{"formula": "HfF4·3H2O", "sg": "P21/c", "xc": "r2SCAN+rVV10 shifted to the HSE06 gap", "principal refractive index at 589 nm (axis close to the bc-plane normal)": 1.48, "refractive index nb at 589 nm": 1.51, "principal index of refraction at λ = 589 nm with vibration direction 10° from c": 1.54}
{"formula": "Pu(OH)2Br", "sg": "P21/m", "xc": "r2SCAN shifted to the HSE06 gap", "refractive index at 589 nm normal to the bc plane": 1.87, "refractive index nb at 589 nm": 1.93, "refractive index n in the crystallographic c direction at λ = 589 nm": 1.94}